Task: estimate the HSE06 with spin-orbit coupling where it matters, over all directions result for monoclinic Be2HgTe4Zn in Pc, No. 7.
Answer: conduction-band effective mass 0.43 m_0